First-principles data

compound & symmetry & functional & result \\
\hline
CaCO$_3$ & P-1 & HSE06 & calculated band gap 6.82 eV \\
Ta$_5$NbRu$_6$ & Immm & r²SCAN & average interband ε₂ between 800 and 2500 nm 34 \\
Ba(O$_2$)$_2$ & C2 & r²SCAN & stiffness coefficient c$_{44}$ 14.9 GPa; stiffness coefficient c$_{55}$ 23.6 GPa; stiffness coefficient c$_{66}$ 20.5 GPa; stiffness coefficient c$_{15}$ 17.3 GPa; stiffness coefficient c$_{25}$ -5.9 GPa; stiffness coefficient c$_{35}$ 5.5 GPa \\
BaMg4Sn3 & P4/mmm & r²SCAN & real part ε$_1$ of the complex permittivity for 633 nm light 22; ε″(633 nm) 19 \\